Within PBEsol, MoTaO4 (P21/c, #14) is found to have a volume of the unit cell (Z = 2) of 126.8 Å³ and a volume per atom of 10.57 Å³. BaMnB2O6 (R-3, #148) was studied in r²SCAN+rVV10, where its unit cell volume (hexagonal axes, 30 atoms) equals 348.0 Å³ and its volume per atom equals 11.60 Å³. Within r²SCAN, Li47N11Te7 (Cm) is found to have a cell volume (130 atoms) of 1661 Å³. HfTiAg (P4/nmm) was studied in optB88-vdW, where its cell volume V (6 atoms) equals 111.9 Å³. Within r²SCAN, CoScAs2 (P4/nmm, #129) is found to have a unit cell volume of 130.3 Å³, a number of formula units Z of 2 and a volume per atom of 16.29 Å³. Sc2O2(SeO3) (P21/c) was studied in r²SCAN, where its unit cell volume (Z = 4) equals 430.1 Å³. Within r²SCAN, YCaO2F (R3m, #160) is found to have a unit-cell volume (hexagonal axes) of 228.6 Å³ and a number of atoms in the cell of 15. Hg3Tl2S4 (C2/c, #15) was studied in HSE06+D3, where its conventional cell volume (Z = 4) equals 886.3 Å³ and its volume per atom equals 24.62 Å³. Ag5F4Cl (I4/m, #87) was studied in r²SCAN, where its volume of the conventional unit cell equals 317.5 Å³ and its number of atoms in the cell equals 20. Within PBEsol, Al2ZnMg3Ba4 (Cm, #8) is found to have a cell volume V of 643.6 Å³ and a number of formula units Z of 2. Within MS2, γ-Ni31Si12 is found to have a unit cell volume of 455.4 Å³ and a number of formula units Z of 1. Within BEEF-vdW, Pd2Ti (I4/mmm, #139) is found to have a unit-cell volume of 94.92 Å³ and a number of atoms in the cell of 6. HfSnS4 (Imma) was studied in PET-OMAD-S (machine-learned potential), where its conventional cell volume (Z = 4) equals 544.0 Å³. NbRh (P21/m) was studied in r²SCAN, where its unit cell volume equals 63.35 Å³ and its number of atoms in the cell equals 4. Within r²SCAN, Li4PoO4 (Cmcm, #63) is found to have a unit-cell volume (Z = 4) of 403.6 Å³ and a volume per atom of 11.21 Å³. Ga5NaO8 (P4332, #212) was studied in HSE06, where its cell volume V equals 576.2 Å³ and its number of formula units Z equals 4.